When Ta₇Mn₆ (space group R3̄m, no. 166) is calculated with r²SCAN, the field gradient Vzz (Mn) is -1.29 ×10²¹ V/m², the field gradient's asymmetry (Mn) is 0.52, the quadrupole coupling size (Mn) is 10.3 MHz and the highest NQR line (Mn) is 2.95 MHz.
We ran r²SCAN on CsInF4 (space group Pbcm) and found that its electrons per atom (filled shells, Cs 5p) is 5.9, its band centre from the valence band top (filled shells, Cs 5p) is -4.07 eV, its electrons per atom (filled shells, In 5s) is 0.4, its band centre from the valence band top (filled shells, In 5s) is -3.99 eV, its electrons per atom (filled shells, In 5p) is 0.5 and its band centre from the valence band top (filled shells, In 5p) is -2.43 eV.
We ran r²SCAN on Li₃IrO₄ (space group C2/m, no. 12) and found that its Curie Weiss temperature is -68 K.
We ran DD-RSH-CAM with spin-orbit coupling on cubic yttrium oxide (on the r2SCAN structure) and found that its computed band gap is 7.0 eV. When it is measured, the band gap is 5.6 eV (approximate).